Calculations on YVO4 in #141 with mBEEF yield a volume of the conventional unit cell (Z = 4) of 322.4 Å³. With LDA, we obtain for YTiBr6 in #225 a conventional cell volume (Z = 4) of 1132 Å³.